Calculated properties

AuCY₂ [P6₃/mmc] / DFT (r2SCAN) / width of the hyperbolic frequency range 0.00 eV / average interband ε₂ between 800 and 2500 nm 15
Al₅Mg₂ [C2/c] / DFT (r2SCAN) / width of the hyperbolic frequency range 0.00 eV / average interband ε₂ between 800 and 2500 nm 91
CaGaRh₂Si [P4/nmm] / DFT (r2SCAN) / width of the hyperbolic frequency range 0.00 eV / average interband ε₂ between 800 and 2500 nm 43
Zr3AsP2 [P63/mmc] / DFT (r2SCAN) / width of the hyperbolic frequency range 0.00 eV / average interband ε₂ between 800 and 2500 nm 40